Simulation summary

Crystal, Space group, Case, Functional, Remark, E_form [eV atom⁻¹], expt.
RhNi2Co, "Ama2, #40", -, r2SCAN, -, -0.01, -
double perovskite Cs2NaFeCl6, Fm-3m, -, B3LYP, -, -1.77, -
Ag6Al5, P-1, -, r2SCAN, -, 0.00, -
AlB4N5, "I-4, #82", -, SevenNet-l3i5 (machine-learned potential), -, -1.08, -
Mo2W2Ta, "I4/mmm, #139", -, PBEsol, -, -0.08, -
MgGe2O5, "Cmcm, #63", -, r2SCAN, -, -2.06, -
PtCaSi, "P4/nmm, #129", -, r2SCAN, -, -0.84, -
Ni0.25Mn0.75TiO3, "R-3, #148", random solid solution, r2SCAN+U, -, -2.75, -
Al3RuMg2, "P6_3/mmc, #194", -, r2SCAN, -, -0.32, -
C10H12ClF6N4OPPtS, "P-1, #2", -, r2SCAN+rVV10, -, -0.67, -
Al10CuPtW4, "I4/mmm, #139", -, SOGGA, -, -0.12, -
rock-salt LiBr, Fm-3m, -, r2SCAN, -, -1.74, "formation enthalpy -83.9 kcal/mol, or -1.82 eV/atom (NaCl type, 298 K)"
GaZnBa, "P6/mmm, #191", -, r2SCAN, -, -0.38, -
strontium nitride bromide, "R-3m, #166", -, r2SCAN, -, -1.52, -
CoAu2F8, C2/m, -, r2SCAN+U+rVV10, -, -1.38, -
ordered In0.2Ga0.8Sb, "Imm2, #44", -, PBEsol, -, -0.10, -
Al5AgTi, "P4/mmm, #123", -, r2SCAN, -, -0.13, -
Sn2BaSb2, "R-3m, #166", -, r2SCAN+rVV10, -, -0.44, -
RbCsBr2I4, "R-3m, #166", -, r2SCAN, -, -1.05, -
SnCa11Sb9, "Iba2, #45", -, r2SCAN+rVV10, -, -1.12, -
NiMgBN, "P4/nmm, #129", -, r2SCAN, -, -0.73, -
Sc2Fe4SiGeC2, Amm2, -, AM05, doubtful: it includes the strain energy of another functional's geometry, -0.50, -
Rh9CrMo2, "P4/mmm, #123", -, r2SCAN, -, -0.20, -
strontium zinc tungstate, "P2_1/c, #14", -, r2SCAN+rVV10, -, -2.77, -
HfYB4, Pmmm, -, r2SCAN, -, -0.83, -
In3ZrHfMg, "I4/mmm, #139", -, OFR2, -, -0.23, -
CdCuCsSe2, "Cmme, #67", -, PET-OMat-S (machine-learned potential), -, -0.70, -
BGSe, "Pc, #7", -, HSE06, -, -1.02, -
TiBeKTe3, "P2_1/m, #11", -, r2SCAN+rVV10, -, -0.83, -
Cu5Pd6V, "Cmmm, #65", -, r2SCAN, -, -0.17, -
ordered Hg1.75Cd0.25H3, "P-1, #2", -, r2SCAN, -, 0.07, -
Hg2Mg4S2Te3Se, Cm, -, r2SCAN, -, -0.92, -